Computed values

- Zn2C2P3N (space group Cc): DFT-PBEsol conventional cell volume (Z = 4) 635.9 Å³
- hexagonal InGaO3 (space group P63/mmc): DFT-r2SCAN conventional cell volume (10 atoms) 115.0 Å³
- AlGaP2 (space group Cm): DFT-PBEsol conventional cell volume 494.2 Å³, number of formula units Z 6
- Hf2NbMo3 (space group R-3m): DFT-PBEsol conventional cell volume (hexagonal axes, 18 atoms) 322.6 Å³